Simulation summary

Os4CeP12 [Im-3] was studied in PBE0, where its μ_spin(Ce) equals 0.89 μB.